Simulation summary

Formula & Space group & Case & Method & Remark & Result \\
\hline
SrNi2(AsO4)2 & R-3, no. 148 & - & r2SCAN+U & - & compression modulus 73 GPa \\
Ca2TaVO6 & P21/c, no. 14 & - & r2SCAN+U & - & electron effective mass m* 1.60 m_e \\
Bi2In4S9 & P21/m, no. 11 & - & Boltzmann equation in r2SCAN+rVV10 & - & relative coherence contribution to the lattice thermal conductivity at 300 K (BTE, r2SCAN) 31.00 %; max/min LTC anisotropy at 300 K (DFT-r2SCAN + BTE) 2.83; minimum principal component of κph(300 K) from the BTE at the r²SCAN level 0.52 W/m-K; r2SCAN Boltzmann-equation mean phonon linewidth relative to frequency at 300 K 4.60 %; r2SCAN BTE lattice thermal conductivity at 300 K, averaged over x, y and z 0.84 W/m-K \\
P-copper tungsten sulfide & - & - & r2SCAN+rVV10 and r2SCAN & - & elastic stiffness C11 119 GPa; elastic stiffness C12 13.5 GPa; elastic stiffness C13 8.4 GPa; elastic stiffness C33 27.4 GPa; elastic stiffness C44 9.4 GPa; elastic stiffness C66 20.4 GPa \\
Y2GaSi2 & Immm & (100) surface, 6.0 Å film & HISS & doubtful: it includes the strain energy of another functional's geometry & surface energy 1.46 J/m^2 \\
TaNbW2 & P4mm, no. 99 & - & MS0 & - & N(E) within ~0.4 eV of EF 0.643 states/eV per atom; mixing energy relative to NbW and TaW in the P4/nmm structure -1.160 meV atom⁻¹ \\
Ba2AgCu & P-1, no. 2 & neutral vacant silver site (VAg), 32-atom supercell & DFT-PBEsol & - & N(E) within ~0.4 eV of EF 0.774 states/eV per atom \\
FeSnRuO6(110) surface & P42nm, no. 102 & top layer O (out of 3 O), then 2 O (out of 3 O) and Fe2Sn2Ru2O6 & DFT (r2SCAN) & - & surface energy 1.06 J/m^2 \\
Mg2Al2Se3Te2 & P-3m1, no. 164 & - & PET-OMAD-S+D3(BJ) (machine-learned potential) & without LO-TO splitting & top zone-centre optical mode 468 cm-1 \\
TiZr2 & I4/mmm & on the lattice of HfZr2 & DFT (r2SCAN) & - & N(E) within ~0.2 eV of EF 1.765 states/eV per atom; avg. Fermi velocity vF 2.452 10⁵ m/s; directionally averaged bare plasma frequency 4.223 eV; ab-plane unscreened plasma frequency 4.569 eV; Drude plasma energy ħω_p along the c axis 3.426 eV; directionally averaged resistivity–mean free path product 8.259 10⁻¹⁶ Ω m² \\
Ca3Pt4Ga2(010) surface & C2/m, no. 12 & 8.5 Å thick & hybrid DFT (HSE06) & - & theoretical band gap Eg 0.00 eV \\
HfAu & P4/nmm, no. 129 & - & DFT (r2SCAN) & - & elastic stiffness C11 206 GPa; elastic stiffness C12 130 GPa; elastic stiffness C13 122 GPa; elastic stiffness C33 216 GPa; elastic stiffness C44 83.4 GPa; elastic stiffness C66 109 GPa \\